formula	space group	method	result
SiS2	P21/c, monoclinic	r²SCAN+rVV10	layer exfoliation energy 13.5 meV Å⁻²; exfoliation energy 51 meV atom⁻¹; monolayer ionization potential 6.81 eV; depth of the monolayer conduction band minimum below the vacuum level 3.08 eV
Ta4Co2Se13	C2/m, monoclinic	r²SCAN+rVV10	layer exfoliation energy 20.88 meV Å⁻²
Ti3LiCl8	Cm, monoclinic	r²SCAN+U+rVV10	layer exfoliation energy 12.3 meV Å⁻²; exfoliation energy 46 meV atom⁻¹; monolayer ionization potential 5.31 eV; depth of the monolayer conduction band minimum below the vacuum level 5.08 eV
Y6C2N	C2/m, monoclinic	r²SCAN+D4	layer exfoliation energy 115.1 meV Å⁻²; exfoliation energy without dispersion correction 106.54 meV Å⁻²
VS2	P-3m1	r²SCAN+rVV10	layer exfoliation energy 23.5 meV Å⁻²; exfoliation energy 72 meV atom⁻¹; monolayer ionization potential 5.73 eV; depth of the monolayer conduction band minimum below the vacuum level 5.63 eV
InSb2Se	C2/m	r²SCAN+rVV10	layer exfoliation energy 19.2 meV Å⁻²; exfoliation energy 86 meV atom⁻¹; monolayer ionization potential 4.67 eV
GeTeO4	P21/m, monoclinic	r²SCAN+D4	layer exfoliation energy 30.3 meV Å⁻²; exfoliation energy without dispersion correction 17.2 meV Å⁻²
AuAgI2Cl2	C2/c, monoclinic	r²SCAN+rVV10	layer exfoliation energy 16.1 meV Å⁻²; exfoliation energy 79 meV atom⁻¹; monolayer ionization potential 6.30 eV
AlSb2Te2BrCl4	C2/c, monoclinic	r²SCAN+rVV10	layer exfoliation energy 28.5 meV Å⁻²; exfoliation energy 79 meV atom⁻¹; monolayer ionization potential 7.46 eV; depth of the monolayer conduction band minimum below the vacuum level 6.59 eV
C14H10MnN6Ni	C2/m, monoclinic	r²SCAN+rVV10	layer exfoliation energy 22.7 meV Å⁻²; exfoliation energy 36 meV atom⁻¹; monolayer ionization potential 3.61 eV; depth of the monolayer conduction band minimum below the vacuum level 1.73 eV
1T-HfTe2	-	r²SCAN+D4	layer exfoliation energy 15.0 meV Å⁻²; exfoliation energy without dispersion correction 5.14 meV Å⁻²
VS3	P21/m	r²SCAN+rVV10	layer exfoliation energy 22.1 meV Å⁻²